First-principles data

With WC, we obtain for BaSrMnZn2As2O2 (space group I4mm, #107) a density of electronic states g(E) within roughly 0.2 eV on either side of the Fermi level of 0.228 states/eV per atom, a spin polarisation of the electronic states near the Fermi level of -61.05 % and a max. atomic spin moment m_s of 4.249 Bohr magnetons.
Calculations on CaCu6As4 (space group I4/mmm) with r²SCAN yield a resistivity × MFP, worst axis of 18.8 ×10⁻¹⁶ Ω m².
With r2SCAN+rVV10, we obtain for Lu2CCl2 (space group R-3m, #166) (temp. 600 K) a lattice thermal conductivity (k_L) of 4.4 W/(m·K), an isotopically pure lattice thermal conductivity of 4.4 W/(m·K), a κ_L at 100 nm grain size of 3.3 W/(m·K), a thermal diffusivity of the lattice of 2.2 mm²/s, a heat capacity at constant volume (C_v) of 2.00 MJ/(m³ K) and a heat-capacity-weighted mean anharmonic linewidth relative to frequency (%) of 3.2.
Calculations on In4AlAsSb4 (space group R3m, #160) with MS2 (remark: doubtful: it includes the strain energy of another functional's geometry) yield a formation energy of -0.11 eV per atom.